Experimental results

[measured] Pa (tetragonal, I4/mmm, 2 atoms per cell, 298 K): unit cell volume = 49.79 Å³